Simulation summary

Task: estimate the r2SCAN+rVV10 result for C<sub>16</sub>H<sub>38</sub>Br<sub>2</sub>N<sub>2</sub>O<sub>2</sub> (P-1, no. 2).
Answer: shear modulus 4.9 GPa, Young's modulus E 13.1 GPa, Poisson's ratio (μ) 0.34, crystallographic density D<sub>x</sub> 1.51 g/cm³, bulk modulus 13.2 GPa and universal anisotropy index A^U 5.3

Task: estimate the r²SCAN result for dilute O on the B site in YNi<sub>12</sub>B<sub>6</sub> (R-3m, no. 166).
Answer: ΔH<sub>soln</sub> (at solute saturation) 3.82 eV and ΔV 1.4 Å³ per solute atom

Task: estimate the r²SCAN result for UNTe (P4/nmm, no. 129) (remark: metallic, and in good metals electrons carry most of the heat).
Answer: K/G 1.44, longitudinal sound velocity 2.85 km s⁻¹, v<sub>t</sub> 1.71 km s⁻¹, average sound velocity 1.89 km s⁻¹, Debye temperature 201 K and amorphous limit of the lattice thermal conductivity 0.45 W/mK

Task: estimate the r2SCAN + SOC result for copper silver sulfide (Cmcm, no. 63) (remark: The undoped crystal's own electrons and holes change the coefficient by 10 μV/K or more up to 10¹⁹ per cm³ at 600 K and up to 10²⁰ at 900 K, and the second set's often at heavier doping and lower temperature too. Those values, of which some even have their sign reversed, hang on the gap, and on giving electrons and holes the same relaxation time. r2SCAN usually makes a gap too narrow. HSE06 gives these bands a gap of 1.04 eV).
Answer: undoped conductivity σ along lattice vector a divided by scattering time τ at 300 K 0.0013 ×10¹⁸ per Ω m s, undoped conductivity σ along lattice vector a divided by scattering time τ at 600 K 0.20 ×10¹⁸ per Ω m s, undoped conductivity σ along lattice vector a divided by scattering time τ at 900 K 1.5 ×10¹⁸ per Ω m s and undoped electrical conductivity over relaxation time along the b axis at 900 K 0.86 ×10¹⁸ per Ω m s

Q: What does r2SCAN+U+rVV10 give for Tl3Mn2I8 (C2/m)?
A: The (ρλ)_max (worst transport axis) is 381 ×10⁻¹⁶ Ω m² and the transport spin polarisation is 60 %.

Task: estimate the r2SCAN+U result for SrV10O15 (Cmce).
Answer: closest V–O contact distance 1.94 Å and closest Sr–O contact distance 2.74 Å

Q: What does r2SCAN+rVV10 shifted to the HSE06 gap give for C<sub>16</sub>H<sub>15</sub>N<sub>3</sub>O<sub>3</sub>S (P-1, no. 2)?
A: The static refractive index n(0) is 1.92, the high-frequency dielectric constant is 3.70, the RI at 589 nm is 2.08, the double refraction at long wavelengths is 0.694, the Δn(589 nm) is 0.996 and the direct absorption onset at α = 1 μm⁻¹ is 2.84 eV.

Task: estimate the r²SCAN result for Y<sub>3</sub>Mg<sub>3</sub>RhAu<sub>2</sub> (P-62m, no. 189).
Answer: CIE L* 81, CIE a* 0.00, CIELAB b* 8 and C* 8

Task: estimate the r2SCAN+rVV10 result for monolayer PtSe2 on RhTe2.
Answer: work of separation without relaxation 0.386 J/m^2, monolayer–substrate separation 3.079 Å, contact work function 5.175 eV and sheet-induced vacuum level shift -0.240 eV

Task: estimate the self-consistent phonons (a learned potential corrected by r2SCAN, on DFT's structure as the potential relaxed it when warm) result for FeCo<sub>7</sub> (Fm-3m, no. 225) (temperature: 300).
Answer: minimum static SCPH frequency in the supercell at 300 K with a machine-learned potential corrected to r2SCAN 58 cm-1, SCPH static frequency of the lowest cell-doubling phonon at 300 K with an r2SCAN-corrected MLIP 94 cm-1, static frequency of the lowest Γ-point optical phonon at 300 K from SCPH with an r2SCAN-corrected potential 134 cm-1, anharmonicity measure σ including zero-point motion at 300 K from SCPH with an r2SCAN-corrected potential 0.15, volume at 300 K from SCPH with an r2SCAN-corrected machine-learned potential 11.07 Å^3/atom and vibrational contribution to the free energy at 300 K by SCPH with an interatomic potential corrected to the r2SCAN level -0.4 meV per atom

Task: estimate the r2SCAN+rVV10 result for Ca3P2 (Ia-3).
Answer: vibrational free energy at 50 K 36 meV per atom, vibrational free energy at 100 K 33 meV per atom, vibrational free energy at 200 K 18 meV per atom, vibrational free energy at 298 K -8 meV per atom, vibrational free energy at 600 K -129 meV per atom and vibrational free energy at 1000 K -349 meV per atom

Q: What does r²SCAN give for Nb<sub>2</sub>Si<sub>2</sub>O<sub>8</sub>(SO<sub>4</sub>) (Cc, no. 9)?
A: The K/G is 1.97, the longitudinal sound velocity is 6.38 km s⁻¹, the v<sub>t</sub> is 3.51 km s⁻¹, the average sound velocity is 3.91 km s⁻¹, the Debye temperature is 475 K and the amorphous limit of the lattice thermal conductivity is 1.2 W/mK.

Q: What does r2SCAN+rVV10 with HSE06 band edges give for Fm-3m Cu(111) on Pnma SnS(100) (remark: this method failed a lab check: a barrier's change between two metals on one substrate)?
A: The Schottky barrier height for holes is 0.86 eV.

Task: estimate the r²SCAN result for ditantalum pentoxide (Cmcm, no. 63) (at 600 K).
Answer: median speed of the phonons responsible for heat conduction along the hardest heat-flow direction 1.9 km s⁻¹ and median phonon lifetime (heat-carrying modes, minimum-κ direction) 5.6 ps

Q: What does PBEsol give for a (10-10) thin film of Mn<sub>3</sub>Sn (about 9 Å thick) (remark: doubtful)?
A: The lattice constant a is 4.247 Å, the b-axis lattice constant is 5.366 Å, the mean nearest-neighbour distance is 2.422 Å and the height difference Δz between the highest and lowest atoms is 8.103 Å.

Task: estimate the r²SCAN result for Ba<sub>2</sub>Zn<sub>7</sub>F<sub>18</sub> (P-1, no. 2) (at 300 K).
Answer: wavenumber below which modes carry 50% of the heat in a polycrystal with 100 nm grains 49 cm-1 and wavenumber below which modes carry 90% of the heat in a polycrystal with 100 nm grains 177 cm-1

Task: estimate the r²SCAN result for NbFeOsGa (F-43m, no. 216).
Answer: atomic volume 14.4 Å^3/atom

Task: estimate the HSE06 + SOC result for electrons in Sc6MoO12 (R-3) (remark: The electrons are so heavy that they may hop rather than move in bands, which the calculation assumes).
Answer: maximum S²σ/τ at 300 K 6.9 ×10¹⁰ W/(m K² s), maximum S²σ/τ at 600 K 6.1 ×10¹⁰ W/(m K² s) and maximum S²σ/τ at 900 K 6.1 ×10¹⁰ W/(m K² s)

Task: estimate the r²SCAN result for Ni<sub>3</sub>Pt<sub>3</sub>Ga<sub>2</sub> (Pmmm, no. 47).
Answer: DOS(E<sub>F</sub>) 0.45 per eV per atom

Task: estimate the r²SCAN result for IrAsSe (Pca2<sub>1</sub>, no. 29).
Answer: conduction-band effective mass along c 0.68 mₑ, m<sub>e</sub>* along a 0.75 mₑ and electron effective mass along the b axis 0.81 mₑ

Task: estimate the r²SCAN result for YPd<sub>2</sub>P<sub>2</sub> (I4/mmm, no. 139).
Answer: real part of the dielectric constant at a wavelength of 633 nm 1.4 and imaginary part of the relative permittivity at 633 nm 12

Task: estimate the r2SCAN+rVV10 result for amorphous Si43Y26Zr24B7 oxide (remark: a learned potential made the glass).
Answer: Born effective charge averaged over B atoms 2.34 e, Born effective charge averaged over O atoms -2.03 e, Born effective charge averaged over Si atoms 3.38 e, Born effective charge averaged over Y atoms 3.77 e and Born effective charge averaged over Zr atoms 4.73 e

Q: What does r2SCAN+U give for Bi<sub>2</sub>NiRhO<sub>8</sub> (P2/m, no. 10)?
A: The atomic volume is 12.1 Å^3/atom.

Q: What does HSE06 give for the O vacancy in Ge<sub>2</sub>SiO<sub>6</sub> (C2/c, no. 15) (site 8f at 0.25 0.05 0.71) (remark: further charges may be stable)?
A: The (0/2+) CTL above the VBM is 1.63 eV and the (0/2+) CTL below the CBM is 4.27 eV.